First-principles data

We ran r2SCAN+rVV10 on Ir(001) deposited on NaF(001) (rock salt type) and found that its spacing is 2.28 Å. We ran DFT-HSE06 on Ni₃Mn₂W(PO₄)₆ (P1) and found that its calculated band gap is 0.6 eV. When InSnS₃(101̄2) surface (P3̄1m) is calculated with r2SCAN+rVV10, the surface energy is 0.2 J/m². When SnTiO₃ (Amm2) is calculated with DFT (LDA) (remark: doubtful: it includes the strain energy of another functional's geometry), the energy of formation is -2.5 eV per atom. We ran DFT-r2SCAN on CaY (P4/nmm) and found that its volume is 38 Å³ per atom. In the lab, WB (β, orthorhombic Bf CrB-type, Cmcm) shows a Young's modulus of 608 GPa. We ran BEEF-vdW on MoB-type tungsten monoboride and found that its isotropic shear modulus is 204 GPa, its isotropic Young's modulus is 511 GPa, its isotropic Poisson's ratio is 0.252, its elastic constant C11 is 558 GPa, its elastic constant C12 is 236 GPa and its elastic constant C13 is 232 GPa. We ran DFT-r2SCAN on Tm₃Ru₂Ge₃ (Cmcm) and found that its elastic constant (C44) is 64.4 GPa, its elastic constant (C55) is 62.1 GPa and its elastic constant (C66) is 76.5 GPa. When Ta₃MoZn₈ (P3m1) is calculated with DFT-r2SCAN, the colour CIELAB (L*) is 78, the colour CIELAB (a*) is 2, the colour CIELAB (b*) is 3 and the colour CIELAB (C*) is 3. When ulexite (NaCaB₅O₆(OH)₆·5H₂O) is calculated with DFT-HSE06, the calculated band gap is 7.2 eV. When RbSrCl3 (Pnma) is calculated with r2SCAN and r2SCAN+rVV10, the electronic permittivity is 2.46, the ionic permittivity is 4.07, the refractive index is 1.57, the birefringence is 0.007, the reflectance below the gap is 0.049 and the electronic polarisability is 12.7 Å³ per formula unit. We ran DFT-HSE06 on RbTaP₂O₈ (C2/m) (+1.5% uniaxial strain along [001]) and found that its longest distance from Ta to its first shell of neighbours is 1.965 Å. When Rb₂PaBr₂Cl₄ (I4/mmm) is calculated with r2SCAN+rVV10, the mean electron mass is 8.00 electron masses. When La₂Pa₂Te₇ (Imm2) is calculated with r2SCAN+rVV10, the net moment is 0.2 μB per atom. When Ca7Ge3N2 (Cmmm) is calculated with DFT-r2SCAN, the elastic constant (C44) is 37.5 GPa, the elastic constant (C55) is 43.2 GPa and the elastic constant (C66) is 31.5 GPa. When ordered In₁.₅Al₀.₅S₃ (Cm) is calculated with rVV10 (remark: without LO-TO splitting), the top optical phonon is 509 cm⁻¹. When Co₂ZrSn (P6₃/mmc) is calculated with DFT-r2SCAN, the states at Fermi level with spin-orbit coupling is 0.48 per eV per atom. When K₂As₂P (Fmmm) is calculated with r2SCAN+rVV10, the elastic constant (C11) is 26.1 GPa, the elastic constant (C12) is 16.0 GPa, the elastic constant (C13) is 7.5 GPa, the elastic constant (C22) is 42.2 GPa, the elastic constant (C23) is 12.0 GPa and the elastic constant (C33) is 33.9 GPa. When TlCl₂Br (Cm) (at 1.5 GPa) is calculated with SevenNet-l3i5+D3(BJ) (machine-learned potential), the volume is 27 Å³ per atom. We ran r2SCAN+rVV10 on BaCu (R-3m) and found that its energy of formation is 0.0 eV per atom. We ran DFT-r2SCAN on CoRh₉Pt₂ (P4/mmm) and found that its sizes of spin moments (with spin-orbit coupling, Co) is 2.29 μB and its net spin moment (with spin-orbit coupling) is 3.77 μB per formula unit. When cubic ZnGa₂O₄(100) on tetragonal BaTiO₃(100) is calculated with r2SCAN+rVV10, the shortest distance across is 1.85 Å and the interface dipole is -0.127 eV. When C₈H₇PO₂ (P2₁) is calculated with HSE06+D3(BJ), the calculated smallest direct gap is 3.592 eV. When Fm-3m Al(111) on C2/m BiSe2(100) is calculated with r2SCAN+rVV10, the shortest distance across is 2.41 Å and the interface dipole is -1.02 eV. We ran r2SCAN with spin–orbit coupling on Sc₁₂Co₆Rh (Im3̄) and found that its orbital moments (spins along a, Sc) is -0.002 μB, its orbital moments (spins along a, Co) is 0.031 μB and its orbital moments (spins along a, Rh) is 0.009 μB.